Ru2CaSi2 (space group I4/mmm, No. 139); r2SCAN meta-GGA; energy above the ground-state hull: 0.0 meV atom⁻¹; cohesive energy: 5.59 eV/atom; total density of states (TDOS) at E_F: 0.29 per eV per atom; bare Sommerfeld coefficient: 3.40 mJ/(mol K²); D_calc: 5.88 g/cm^3
CrAg3S4 (space group I-42m, No. 121); r2SCAN meta-GGA; energy above the ground-state hull: 120 meV atom⁻¹; cohesive energy: 3.29 eV/atom; total density of states (TDOS) at E_F: 0.35 per eV per atom; bare Sommerfeld coefficient: 6.56 mJ/(mol K²); D_calc: 4.80 g/cm^3
SnSc4GeN (space group Cmcm, No. 63); r2SCAN meta-GGA; energy above the ground-state hull: 51 meV atom⁻¹; cohesive energy: 5.17 eV/atom; total density of states (TDOS) at E_F: 0.71 per eV per atom; bare Sommerfeld coefficient: 11.62 mJ/(mol K²); D_calc: 4.72 g/cm^3; formation energy per atom including spin-orbit coupling: -1.169 eV/atom
GaNi3Ca2As4 (space group P-4m2, No. 115); r2SCAN meta-GGA; energy above the ground-state hull: 112 meV atom⁻¹; cohesive energy: 3.88 eV/atom; total density of states (TDOS) at E_F: 0.45 per eV per atom; bare Sommerfeld coefficient: 10.6 mJ/(mol K²); D_calc: 6.08 g/cm^3
ZnPt9Mn2 (space group P4/mmm, No. 123); r2SCAN meta-GGA; energy above the ground-state hull: 0.0 meV atom⁻¹; cohesive energy: 5.39 eV/atom; total density of states (TDOS) at E_F: 0.77 per eV per atom; bare Sommerfeld coefficient: 21.7 mJ/(mol K²); D_calc: 17.96 g/cm^3; formation energy per atom including spin-orbit coupling: -0.446 eV/atom
Mn3NbP6O24 (space group R3, No. 146); r2SCAN meta-GGA; energy above the ground-state hull: 43 meV atom⁻¹; cohesive energy: 5.31 eV/atom; total density of states (TDOS) at E_F: 0.39 per eV per atom; bare Sommerfeld coefficient: 31.3 mJ/(mol K²); D_calc: 3.26 g/cm^3
Sc6SbP2S3 (space group C2/m, No. 12); r2SCAN meta-GGA; energy above the ground-state hull: 52 meV atom⁻¹; cohesive energy: 5.33 eV/atom; total density of states (TDOS) at E_F: 0.37 per eV per atom; bare Sommerfeld coefficient: 10.6 mJ/(mol K²); D_calc: 3.92 g/cm^3; formation energy per atom including spin-orbit coupling: -1.803 eV/atom
Hg6As2ICl2 (space group P-1, No. 2); r2SCAN+rVV10; energy above the ground-state hull: 86 meV atom⁻¹; cohesive energy: 1.59 eV/atom; total density of states (TDOS) at E_F: 0.07 per eV per atom; bare Sommerfeld coefficient: 1.6 mJ/(mol K²); D_calc: 8.20 g/cm^3; formation energy per atom including spin-orbit coupling: -0.250 eV/atom
Ti3Zn2N (space group P4132); r2SCAN meta-GGA; energy above the ground-state hull: 48 meV atom⁻¹; cohesive energy: 4.47 eV/atom; total density of states (TDOS) at E_F: 0.74 per eV per atom; bare Sommerfeld coefficient: 10.50 mJ/(mol K²); D_calc: 6.02 g/cm^3
LaZn11Ge (space group C2/m); r2SCAN meta-GGA; energy above the ground-state hull: 96 meV atom⁻¹; cohesive energy: 2.01 eV/atom; total density of states (TDOS) at E_F: 0.28 per eV per atom; bare Sommerfeld coefficient: 8.5 mJ/(mol K²); D_calc: 7.36 g/cm^3
Fe4Ca3Ge4 (space group I-43m, No. 217); r2SCAN meta-GGA; energy above the ground-state hull: 99 meV atom⁻¹; cohesive energy: 4.02 eV/atom; total density of states (TDOS) at E_F: 0.68 per eV per atom; bare Sommerfeld coefficient: 17.6 mJ/(mol K²); D_calc: 5.04 g/cm^3
Zn4Y3Ge4 (space group Immm, No. 71); r2SCAN meta-GGA; energy above the ground-state hull: 47 meV atom⁻¹; cohesive energy: 3.67 eV/atom; total density of states (TDOS) at E_F: 0.25 per eV per atom; bare Sommerfeld coefficient: 6.6 mJ/(mol K²); D_calc: 6.44 g/cm^3
AgMn7O12 (space group Im-3); r2SCAN+U; energy above the ground-state hull: 33 meV atom⁻¹; total density of states (TDOS) at E_F: 0.19 per eV per atom; bare Sommerfeld coefficient: 9.2 mJ/(mol K²); D_calc: 5.73 g/cm^3
InAg2Ca (space group P63/mmc, No. 194); r2SCAN meta-GGA; energy above the ground-state hull: 17 meV atom⁻¹; cohesive energy: 2.88 eV/atom; total density of states (TDOS) at E_F: 0.39 per eV per atom; bare Sommerfeld coefficient: 3.68 mJ/(mol K²); D_calc: 6.78 g/cm^3
Nb4Fe2C (space group Fd-3m); r2SCAN meta-GGA; energy above the ground-state hull: 33 meV atom⁻¹; cohesive energy: 6.33 eV/atom; total density of states (TDOS) at E_F: 0.63 per eV per atom; bare Sommerfeld coefficient: 10.36 mJ/(mol K²); D_calc: 8.09 g/cm^3
Ti4MnSe8 (space group F-43m, No. 216); r2SCAN meta-GGA; energy above the ground-state hull: 31 meV atom⁻¹; cohesive energy: 4.50 eV/atom; total density of states (TDOS) at E_F: 0.48 per eV per atom; bare Sommerfeld coefficient: 14.8 mJ/(mol K²); D_calc: 4.93 g/cm^3
CuRh3Ti2 (space group P-3m1, No. 164); r2SCAN meta-GGA; energy above the ground-state hull: 0.0 meV atom⁻¹; cohesive energy: 5.66 eV/atom; total density of states (TDOS) at E_F: 0.23 per eV per atom; bare Sommerfeld coefficient: 3.30 mJ/(mol K²); D_calc: 9.31 g/cm^3
Nb2IrZn (space group Pmmm); r2SCAN meta-GGA; energy above the ground-state hull: 73 meV atom⁻¹; cohesive energy: 5.74 eV/atom; total density of states (TDOS) at E_F: 0.55 per eV per atom; bare Sommerfeld coefficient: 5.20 mJ/(mol K²); D_calc: 11.65 g/cm^3; formation energy per atom including spin-orbit coupling: -0.370 eV/atom
PtSi2 (space group C2/m, No. 12); r2SCAN meta-GGA; energy above the ground-state hull: 128 meV atom⁻¹; cohesive energy: 5.34 eV/atom; total density of states (TDOS) at E_F: 0.17 per eV per atom; bare Sommerfeld coefficient: 1.23 mJ/(mol K²); D_calc: 8.87 g/cm^3; formation energy per atom including spin-orbit coupling: -0.324 eV/atom
Al3Cu2Ni (space group Cmmm, No. 65); r2SCAN meta-GGA; energy above the ground-state hull: 57 meV atom⁻¹; cohesive energy: 4.23 eV/atom; total density of states (TDOS) at E_F: 0.15 per eV per atom; bare Sommerfeld coefficient: 2.16 mJ/(mol K²); D_calc: 5.89 g/cm^3
Pd2GaSb (space group P21/c); r2SCAN meta-GGA; energy above the ground-state hull: 33 meV atom⁻¹; cohesive energy: 3.91 eV/atom; total density of states (TDOS) at E_F: 0.29 per eV per atom; bare Sommerfeld coefficient: 2.72 mJ/(mol K²); D_calc: 9.38 g/cm^3; formation energy per atom including spin-orbit coupling: -0.504 eV/atom
In4Au3RhBa2 (space group P-4m2, No. 115); r2SCAN meta-GGA; energy above the ground-state hull: 62 meV atom⁻¹; cohesive energy: 3.53 eV/atom; total density of states (TDOS) at E_F: 0.54 per eV per atom; bare Sommerfeld coefficient: 12.7 mJ/(mol K²); D_calc: 9.24 g/cm^3; formation energy per atom including spin-orbit coupling: -0.605 eV/atom
Nb10Ge7 (space group P-3m1, No. 164); r2SCAN meta-GGA; energy above the ground-state hull: 5 meV atom⁻¹; cohesive energy: 5.90 eV/atom; total density of states (TDOS) at E_F: 0.44 per eV per atom; bare Sommerfeld coefficient: 17.5 mJ/(mol K²); D_calc: 8.39 g/cm^3
ZrMg3 (space group P4/nmm, No. 129); r2SCAN meta-GGA; energy above the ground-state hull: 13 meV atom⁻¹; cohesive energy: 2.70 eV/atom; total density of states (TDOS) at E_F: 0.55 per eV per atom; bare Sommerfeld coefficient: 5.16 mJ/(mol K²); D_calc: 2.99 g/cm^3
AuPtMg4La2 (space group Amm2, No. 38); r2SCAN meta-GGA; energy above the ground-state hull: 1 meV atom⁻¹; cohesive energy: 3.63 eV/atom; total density of states (TDOS) at E_F: 0.50 per eV per atom; bare Sommerfeld coefficient: 9.52 mJ/(mol K²); D_calc: 6.61 g/cm^3; formation energy per atom including spin-orbit coupling: -0.653 eV/atom
Pu3Na5O12 (space group P-62m, No. 189); r2SCAN+U; energy above the ground-state hull: 34 meV atom⁻¹; total density of states (TDOS) at E_F: 0.05 per eV per atom; bare Sommerfeld coefficient: 2.2 mJ/(mol K²); D_calc: 6.30 g/cm^3; Fermi-level DOS including spin-orbit effects: 0.06 per eV per atom
GaPdCa (space group P-62m, No. 189); r2SCAN meta-GGA; energy above the ground-state hull: 52 meV atom⁻¹; cohesive energy: 3.73 eV/atom; total density of states (TDOS) at E_F: 0.60 per eV per atom; bare Sommerfeld coefficient: 4.23 mJ/(mol K²); D_calc: 6.01 g/cm^3
ZnNa2KF6 (space group P21/c, No. 14); r2SCAN meta-GGA; energy above the ground-state hull: 44 meV atom⁻¹; cohesive energy: 3.55 eV/atom; total density of states (TDOS) at E_F: 0.47 per eV per atom; bare Sommerfeld coefficient: 11.2 mJ/(mol K²); D_calc: 3.17 g/cm^3
RuTa3 (space group Immm, No. 71); r2SCAN meta-GGA; energy above the ground-state hull: 29 meV atom⁻¹; cohesive energy: 7.83 eV/atom; total density of states (TDOS) at E_F: 0.46 per eV per atom; bare Sommerfeld coefficient: 4.36 mJ/(mol K²); D_calc: 15.94 g/cm^3; formation energy per atom including spin-orbit coupling: -0.294 eV/atom
NiIrB (space group Fdd2); r2SCAN meta-GGA; energy above the ground-state hull: 24 meV atom⁻¹; cohesive energy: 6.21 eV/atom; total density of states (TDOS) at E_F: 0.57 per eV per atom; bare Sommerfeld coefficient: 4.05 mJ/(mol K²); D_calc: 13.02 g/cm^3; formation energy per atom including spin-orbit coupling: -0.212 eV/atom
Mo6W5Sc (space group Immm, No. 71); r2SCAN meta-GGA; energy above the ground-state hull: 17 meV atom⁻¹; cohesive energy: 6.46 eV/atom; total density of states (TDOS) at E_F: 0.53 per eV per atom; bare Sommerfeld coefficient: 15.0 mJ/(mol K²); D_calc: 13.34 g/cm^3; formation energy per atom including spin-orbit coupling: 0.019 eV/atom
Pt7InGe2Bi2 (space group I4/mmm, No. 139); r2SCAN meta-GGA; energy above the ground-state hull: 60 meV atom⁻¹; cohesive energy: 4.90 eV/atom; total density of states (TDOS) at E_F: 0.51 per eV per atom; bare Sommerfeld coefficient: 14.4 mJ/(mol K²); D_calc: 14.16 g/cm^3; formation energy per atom including spin-orbit coupling: -0.299 eV/atom